Computed values

Task: estimate the r2SCAN shifted to the HSE06 gap result for Sc2Ni2BiSb [Pm].
Answer: refractive index at 589 nm (along a) 4.75, refractive index at 589 nm (along b) 4.77 and refractive index at 589 nm (perpendicular to the ab plane) 4.77